compound & functional & remark & Allen-Feldman thermal conductivity at 300 K [W/(m K)] & thermal diffusivity at 300 K [mm²/s] \\
\hline
amorphous Hf70Ba18Ti12 oxide & r2SCAN+rVV10 & a learned potential made the glass; this method failed its lab check; its conductivities tend to be low & 0.682 & 0.296 \\
non-crystalline Si:H (74 at.% Si and 26 at.% H, mass density 1.986 g cm⁻³) & r2SCAN+rVV10 & a learned potential made the glass; this method failed its lab check; its conductivities tend to be low & 0.541 & 0.332 \\
non-crystalline Sn₁₆.₁In₉.₄Zr₉.₄O₆₅.₁ & r2SCAN+rVV10 & a learned potential made the glass; this method failed its lab check; its conductivities tend to be low & 0.860 & 0.350 \\
non-crystalline Ga₂₈.₁Sn₉.₉O₆₂ & r2SCAN+rVV10 & a learned potential made the glass; this method failed its lab check; its conductivities tend to be low & 0.889 & 0.345 \\
non-crystalline SiB₀.₅₆₂ (mass density 2.424 g cm⁻³) & r2SCAN+rVV10 & a learned potential made the glass; this method failed its lab check; its conductivities tend to be low & 0.743 & 0.376 \\
non-crystalline indium-germanium-arsenic-sulfur (6 at.% In, 23 at.% Ge, 20 at.% As and 51 at.% S) & r2SCAN+rVV10 & a learned potential made the glass; this method failed its lab check; its conductivities tend to be low & 0.202 & 0.136 \\
non-crystalline arsenic-tellurium-selenium (5 at.% As, 27 at.% Te and 68 at.% Se) & r2SCAN+rVV10 & a learned potential made the glass; this method failed its lab check; its conductivities tend to be low & 0.135 & 0.109 \\
non-crystalline LiNbO₃ & r2SCAN+rVV10 & a learned potential made the glass; this method failed its lab check; its conductivities tend to be low & 0.814 & 0.336 \\